When Sr2CeO4 (space group Pbam) (at 600 K) is calculated with r²SCAN, the median phonon MFP for thermal transport is 16 nm, the median v$_{g}$ (heat carriers) is 2.7 km/s and the median lifetime of heat-carrying phonons is 4.5 ps.
We ran r2SCAN, with independent particles on Ho$_{2}$Mg$_{3}$Ni$_{2}$ (space group Cmmm, #65) and found that its imaginary refractive index k of the film at 193 nm is 1.49, its n (film, λ = 193 nm) is 0.70 and its film thickness required to reach an optical density of 3 at 193 nm is 78 nm.
We ran r²SCAN on CsLuCr$_{2}$O$_{8}$ (space group P$\bar{3}$m1, #164) and found that its effective mass of electrons in the (001) plane is 1.6 mₑ and its effective mass of electrons along the crystallographic c axis is 4.0 mₑ.
When V$_{5}$Mo$_{4}$ (space group I4/mmm, #139) is calculated with r²SCAN, the 11 component of the elastic stiffness tensor in Voigt notation is 372 GPa, the 12 component of the elastic stiffness tensor in Voigt notation is 157 GPa, the 13 component of the elastic stiffness tensor in Voigt notation is 153 GPa, the 33 component of the elastic stiffness tensor in Voigt notation is 384 GPa, the 44 component of the elastic stiffness tensor in Voigt notation is 35.2 GPa and the 66 component of the elastic stiffness tensor in Voigt notation is 27.4 GPa.
When CrMo$_{3}$Ru$_{2}$ (space group R$\bar{3}$m, #166) is calculated with PBEsol, the longitudinal wave speed c$_{L}$ in a polycrystal is 6.331 km/s, the polycrystalline transverse sound velocity is 3.294 km/s and the elastic Debye temperature θ$_{D}$ is 451.3 K.
We ran a dielectric-dependent hybrid + spin-orbit coupling on Ca0.5Pb0.5Zr0.5Hf0.5O3/KTaO3 on SrSnO3(001) and found that its valence band offset (Ca$_{0.5}$Pb$_{0.5}$Zr$_{0.5}$Hf$_{0.5}$O$_{3}$ relative to KTaO$_{3}$) is 0.962 eV, its calculated E$_{g}$(Ca$_{0.5}$Pb$_{0.5}$Zr$_{0.5}$Hf$_{0.5}$O$_{3}$) is 4.48 eV and its calculated E$_{g}$(KTaO$_{3}$) is 3.66 eV.
We ran r²SCAN on Ba$_{2}$PtIrN$_{2}$ (space group Pmmm, #47) and found that its Drude plasma frequency in the a direction is 5.9 eV, its ω$_{p}$ (E ∥ b) is 5.4 eV and its plasma frequency ω$_{p}$ along c is 1.7 eV.
We ran HSE06 on La2MgZrO6 (space group P21/c) and found that its calculated direct gap E$_{g}$^dir is 5.95 eV.
We ran PBEsol on the (001) facet of Sr$_{4}$Ag (space group I4/m, #87) (4.0 Å film) and found that its surface formation energy is 0.49 J/m².
When Ca2SSe (space group R-3m) (+1.5% biaxial strain in the (0001) plane) is calculated with r2SCANh, the calculated minimum direct energy gap is 4.117 eV.
When YBi$_{15}$O$_{24}$ (space group Pm, #6) is calculated with r2SCAN shifted to the HSE06 gap, the threshold energy for direct absorption of 1 per micrometer is 2.97 eV, the calculated absorption edge offset above E$_{g}$ is 0.41 eV, the threshold energy for direct absorption of 10 per micrometer is 3.89 eV, the direct optical absorption coefficient α at λ = 589 nm is 0.00 per μm and the ideal solar cell efficiency for a 0.5 μm thick absorber with direct absorption only is 4.7 %.
We ran r²SCAN on Au$_{5}$GaAl (space group Imma, #74) and found that its g(E$_{F}$) is 0.33 per eV per atom.
When ULi2Cs3Cl9 (space group P-3m1, no. 164) is calculated with r2SCAN+U, the volume is 30.1 Å3/atom.
We ran r²SCAN on the (110) facet of ScIrAl (space group Pnma, #62) and found that its work function Φ is 4.04 eV.
We ran GW (G₀W₀@PBEsol) on PbCd2HgSe4 (space group C2) and found that its calculated electronic band gap is 1.46 eV.
When Sr$_{3}$Cu$_{2}$RhO$_{9}$ (space group P$\bar{3}$m1, #164) is calculated with r2SCAN shifted to the HSE06 gap, the calculated absorption edge offset above E$_{g}$ is 0.10 eV, the threshold energy for direct absorption of 10 per micrometer is 1.22 eV, the direct optical absorption coefficient α at λ = 589 nm is 74 per μm and the ideal solar cell efficiency for a 0.5 μm thick absorber with direct absorption only is 29.4 %.
We ran HSE06 on interstitial Sb in ordered Ga$_{0.5}$Al$_{0.5}$Sb (space group P$\bar{4}$m2, #115) and found that its (0/+) CTL above the VBM is 0.21 eV, its (0/+) CTL below the CBM is 0.89 eV, its (−/0) CTL above the VBM is 0.66 eV and its (−/0) CTL below the CBM is 0.44 eV.
We ran r2SCAN+D3(BJ) on CuAgS$_{2}$C$_{2}$O$_{6}$F$_{6}$ (space group R3, #146) and found that its Γ-point frequency of the computational cell's topmost phonon branch is 1192 1/cm.
We ran HSE06+BSE on Ca$_{2}$TeF$_{2}$ (space group I4/mmm, #139) (on the lattice of Sr2TeF2) and found that its electron–hole binding energy of the lowest direct excitonic state is 0.499 eV and its lowest bright exciton energy is 2.459 eV.
We ran r2SCAN+D3(BJ) on CuBrCl (space group P2$_{1}$/m, #11) (remark: doubtful) and found that its heat of formation is -0.67 eV/atom.
When V4Mo3Sn (space group P4/mmm) is calculated with r²SCAN, the volume is 15.0 Å3/atom.
When Rb3MnCl5 (space group I4/mcm) is calculated with PET-OMat-S (machine-learned potential) (remark: without LO-TO splitting), the highest optical phonon frequency at Γ is 299 1/cm.
We ran PBEsol on MgAg$_{4}$Al$_{2}$ (space group R$\bar{3}$m, #166) (remark: without LO-TO splitting) and found that its highest optical phonon frequency at Γ is 286 1/cm.
We ran r²SCAN on L21 Cu$_{2}$TiAl and found that its bulk modulus B$_{0}$ is 150 GPa.
We ran PBE0 on Sc on Mg's site next to Ti on Mg's site in MgO (space group Fm-3m) and found that its (2+/3+) CTL above the VBM is 2.97 eV, its (+/2+) CTL above the VBM is 4.71 eV and its (0/+) CTL above the VBM is 6.06 eV.
We ran r²SCAN on Hf2CoNi (space group Amm2) and found that its 11 component of the elastic stiffness tensor in Voigt notation is 219 GPa, its 12 component of the elastic stiffness tensor in Voigt notation is 114 GPa, its 13 component of the elastic stiffness tensor in Voigt notation is 144 GPa, its 22 component of the elastic stiffness tensor in Voigt notation is 212 GPa, its 23 component of the elastic stiffness tensor in Voigt notation is 115 GPa and its 33 component of the elastic stiffness tensor in Voigt notation is 242 GPa.
We ran PBEsol+DMFT on Hf$_{2}$Mn$_{3}$Fe (space group R$\bar{3}$m, #166) (+1.5% biaxial strain in the (10-10) plane) and found that its highest long-lived on-site d-electron moment in the paramagnetic (PM) phase is 0.875 μ_B, its largest instantaneous d-shell magnetic moment is 2.206 μ_B and its quasi-particle mass in units of the bare band mass is 1.876.
We ran r2SCAN + spin-orbit coupling on conduction-band electrons in YInTeO$_{6}$ (space group P$\bar{3}$1c, #163) and found that its Seebeck coefficient at 600 K and a carrier concentration of 1e+18 cm⁻³ is -472 uV/K, its Seebeck coefficient at 600 K and a carrier concentration of 1e+19 cm⁻³ is -277 uV/K and its Seebeck coefficient at 600 K and a carrier concentration of 1e+20 cm⁻³ is -110 uV/K.
When berthierite (FeSb2S4) (space group Pnma) is calculated with optB86b-vdW, the magnetic moment is 0.00 Bohr magnetons per atom.
We ran r²SCAN on Mn$_{2}$CrGeS$_{6}$ (space group R3, #146) (+4.5% uniaxial strain along [0001], other dimensions held) and found that its calculated electronic band gap is 0.00 eV.
When Rb2ZrW3O12 (space group C2) is calculated with r2SCAN shifted to the HSE06 gap, the long-wavelength refractive index is 2.00, the high-frequency relative permittivity is 4.00, the n(589 nm) is 2.06, the optical birefringence (λ → ∞) is 0.095, the birefringence Δn at 589 nm is 0.107 and the Abbe value is 24.
We ran r²SCAN on La on Ca's site next to interstitial F in CaF2 (space group Fm-3m) (remark: the host may rearrange around La_Ca–F_i(-1)) and found that its (−/0) CTL above the VBM is 7.85 eV.